Calculated properties

According to PET-OMat-S (machine-learned potential), HfTiSiGe (space group P21/m) has a cell volume of 133.9 Å³ and a number of atoms in the cell of 8. At the r²SCAN level, Ti₂PbSrO₆ (space group Pmc2₁) shows a unit cell volume (20 atoms) of 245.2 Å³ and a volume per atom of 12.26 Å³. At the optB88-vdW level, SnTiZrS₆ (space group Cm) shows a unit cell volume (Z = 2) of 398.9 Å³. At the GGA-PBEsol level, O3-type CrNaO₂ (remark: not the ground state) shows a unit-cell volume (hexagonal axes, 12 atoms) of 121.8 Å³. At the r²SCAN level, D019 Ir₃W shows a volume of the conventional unit cell of 115.5 Å³ and a number of atoms in the cell of 8. At the HSE level, AlAgS₂ (space group Ama2) shows a unit-cell volume of 688.5 Å³ and a number of formula units Z of 8. At the WC level, In2GaP2As (space group P3m1) shows a unit cell volume (Z = 1) of 150.0 Å³. According to GGA-PBEsol, hcp Al (space group P6₃/mmc) has a unit cell volume (2 atoms) of 32.74 Å³. According to r²SCAN+rVV10, MgSrBaAs₂ (space group Cmc2₁) has a conventional cell volume of 602.2 Å³ and a number of atoms in the cell of 20. According to r²SCAN+rVV10, Sr₉As₄S₁₅ (space group R3m) has a unit cell volume (hexagonal axes) of 2155 Å³ and a number of formula units Z of 3. At the r²SCAN+D3(BJ) level, Ga₂InSe₄ (space group Pm) shows a volume of the conventional unit cell (14 atoms) of 326.7 Å³. According to SevenNet-0 (machine-learned potential), beta-PtO2 (space group Pnnm) has a volume of the unit cell of 67.82 Å³ and a number of atoms in the cell of 6.